DFT results

We ran r2SCAN on calcium iron palladium germanide (CaFePdGe<sub>2</sub>) (space group I-4m2) and found that its bulk modulus is 91 GPa.

When Hf<sub>2</sub>IClBr<sub>4</sub> (space group Pm) is calculated with rVV10, the bulk modulus is 18 GPa.

When strontium palladium platinum nitride (Sr<sub>2</sub>PdPtN) (space group P4/mmm) is calculated with r2SCAN, the bulk modulus is 75 GPa.

When Li6MoO6 (space group R-3) is calculated with HSE06, the bulk modulus is 70 GPa.

We ran HSEsol, Reuss's bound, as under hydrostatic pressure on CeNiC2 (space group Amm2) and found that its bulk modulus is 140 GPa.

We ran r2SCAN on the Ag-Zn-Al compound AgZnAl (space group P3m1) and found that its bulk modulus is 97 GPa.

When barium phosphide (Ba<sub>3</sub>P<sub>4</sub>) (space group Fdd2) is calculated with r2SCAN, the bulk modulus is 37 GPa.

We ran r2SCAN on magnesium palladium fluoride (MgPdF<sub>6</sub>) (space group R-3) and found that its bulk modulus is 39 GPa.

When the Ti-Ni-Ru-Zn compound TiNiRuZn (space group Pmmm) is calculated with r2SCAN, the bulk modulus is 198 GPa.

When the Ti-Nb-Mn-Sn compound Ti<sub>3</sub>Nb<sub>2</sub>Mn<sub>6</sub>Sn (space group P-3m1) is calculated with r2SCAN, the bulk modulus is 103 GPa.

We ran PET-OMAD-S (machine-learned potential) on the Pt-In-Sn compound Pt<sub>2</sub>InSn (space group P4/mmm) and found that its bulk modulus is 140 GPa.

When BaTiN2 (space group P4/nmm) is calculated with PET-OMAD-S (machine-learned potential), the bulk modulus is 107 GPa.

We ran MACE-MPA-0 (machine-learned potential) on manganese ruthenium rhodium germanide (MnRuRhGe) (space group F-43m) and found that its bulk modulus is 233 GPa.

We ran r2SCAN+rVV10 on yttrium magnesium antimonide (YMgSb<sub>2</sub>) (space group P4/nmm) and found that its bulk modulus is 59 GPa.

We ran r2SCAN+rVV10 on Ba2InTiSe5 (space group Cmc21) and found that its bulk modulus is 43 GPa.

We ran r2SCAN+rVV10 on thallium molybdenum sulfide (Tl<sub>2</sub>MoS<sub>4</sub>) (space group Pnma) and found that its bulk modulus is 22 GPa.

In the lab, NaBH4 (P42/nmc) shows a bulk modulus of 22.2 GPa (tetragonal). When NaBH<sub>4</sub> (space group P4<sub>2</sub>/nmc) is calculated with SCAN, the bulk modulus is 25 GPa.

When CsErCdTe3 (space group Cmcm) is calculated with r2SCAN+rVV10, the bulk modulus is 23 GPa.

We ran PBEsol on CaLaPTe (space group R3m) and found that its bulk modulus is 55 GPa.

In the lab, P (black, Cmce) shows a bulk modulus of 30.4 GPa (298 K, isothermal). We ran r2SCAN+rVV10 on P (space group P2/m) and found that its bulk modulus is 34 GPa.

When Ti<sub>5</sub>Ge<sub>3</sub>C (space group P6<sub>3</sub>/mcm) is calculated with MACE-MPA-0 (machine-learned potential), the bulk modulus is 158 GPa.

When lanthanum aluminum silicide (La<sub>2</sub>Al<sub>2</sub>Si) (space group Cmcm) is calculated with r2SCAN, the bulk modulus is 68 GPa.

When the Mg-Pd-Sn compound Mg<sub>5</sub>Pd<sub>6</sub>Sn (space group Cmmm) is calculated with r2SCAN, the bulk modulus is 110 GPa.

When BaBr<sub>2</sub>·2H<sub>2</sub>O (space group C2/c) is calculated with r2SCAN, the bulk modulus is 28 GPa.